K$_{2}$CoH$_{7}$ (space group Cmcm), NSP calculation
functional: r2SCAN meta-GGA
calculated energy gap: 3.1 eV

CdSnAs$_{2}$ (space group I$\bar{4}$2d), fixed CdGeAs$_{2}$ cell
functional: DFT-LDA
calculated energy gap: 0.0 eV
observed: unstrained CdSnAs2 (chalcopyrite, I-42d): band gap = 0.26 eV (298 K)